Simulation summary

compound & space group & system & experimental value & functional & remark & result \\
\hline
Si3GeS8 & I-42m & - & - & TASK & - & hole eff. mass (directional harmonic avg.) 0.924 m_e \\
trigonal RbLiZrF$_6$ & P312 & - & - & PBEsol & doubtful & hole eff. mass (directional harmonic avg.) 5.603 m_e \\
orthorhombic V$_2$O$_5$ & Pbam & +4.5% shear, axes [010] and [001] & - & r2SCAN & doubtful & hole eff. mass (directional harmonic avg.) 2.318 m_e \\
trigonal Zn$_2$MnI$_6$ & P$\bar{3}$1m & - & - & LDA & doubtful & hole eff. mass (directional harmonic avg.) 0.984 m_e \\
tetragonal BeO & P4$_2$/mnm & biaxially strained by +3% in the (100) plane & - & LDA & - & hole eff. mass (directional harmonic avg.) 1.385 m_e \\
Pb2ZrTiO6 & P4/mmm & - & - & r2SCAN & - & hole eff. mass (directional harmonic avg.) 0.473 m_e \\
tetragonal CaAl$_2$Te$_4$ & I422 & - & - & LMBJ & - & hole eff. mass (directional harmonic avg.) 0.553 m_e \\
tetragonal SnSe & I4/m & biaxially strained by -0.8% in the (001) plane & unstrained SnSe (orthorhombic, Pnma): hole mass = 0.15 m_e (density-of-states) & r2SCAN & - & hole eff. mass (directional harmonic avg.) 0.919 m_e \\
Sr2Ca2Cd2As2SbP & Cm & - & - & LAK & - & hole eff. mass (directional harmonic avg.) 0.311 m_e \\
trigonal Sr$_3$S$_2$Te & P$\bar{3}$m1 & - & - & r2SCAN & - & hole eff. mass (directional harmonic avg.) 0.561 m_e \\
AlGa2P2Sb & Cm & - & - & TASK & doubtful & hole eff. mass (directional harmonic avg.) 0.292 m_e \\
rhombohedral CsNdO$_2$ & R$\bar{3}$m & - & - & r2SCAN+SOC & doubtful & hole eff. mass (directional harmonic avg.) 2.704 m_e \\
monoclinic K$_3$ScBr$_6$ & C2/m & - & - & r2SCAN+D3(BJ)-ATM & doubtful & hole eff. mass (directional harmonic avg.) 5.208 m_e \\
monoclinic Na$_2$AcLaSe$_4$ & P2/m & - & - & PBEsol & - & hole eff. mass (directional harmonic avg.) 1.191 m_e; arithmetic mean of the Voigt and Reuss shear moduli 20.01 GPa; aggregate Young's modulus Y (VRH) 50.24 GPa; VRH Poisson's ratio 0.255; longitudinal acoustic velocity (polycrystalline average) 3.400 km/s \\
cubic NaTl$_2$AlF$_6$ & Fm$\bar{3}$m & - & - & WC & - & hole eff. mass (directional harmonic avg.) 1.051 m_e \\
monoclinic SrZrP$_2$O$_8$ & C2/m & - & - & PBEsol & doubtful & hole eff. mass (directional harmonic avg.) 5.300 m_e \\